compound; space group; method; remark; result
Ni3Ga2Ge; Imma; r2SCAN; -; magnetic moment 0.00 μB/formula unit
CuC2N2S2; C2/m; LDA; -; total moment μ_tot 0.00 μB per formula unit
stannic sulfate; P2_1/c; HSE06; -; magnetic moment 0.00 μB/formula unit
PtHf44B90; Cmmm; r2SCAN; -; total magnetic moment 0.00 μB/formula unit
RuHoSi; Pnma; r2SCAN; 4f moments left out; total magnetic moment per formula unit 0.00 μ_B
TaFeSr2O6; P2_1/c; HSE06; not the ground state; magnetic moment 5.0 μB per formula unit
LaMgFe2Al7; Pbam; r2SCAN; -; total spin moment 0.00 μB per formula unit
strontium dioxide; I4/mmm; MS2; -; total magnetic moment per formula unit 0.00 μB
MnK2Br4; I4/mmm; HSE06; not the ground state; total spin moment per formula unit 5.00 μB
Al4CoPt5; P4/mmm; vdW-DF-C09; another spin order may be lower; net moment per formula unit 1.85 μB
SnHg2Se4; I-4; r²SCAN+rVV10; -; net moment per formula unit 0.00 μB
BaPd2Ge2; I4/mmm; PBE; -; net magnetic moment 0.00 μB/formula unit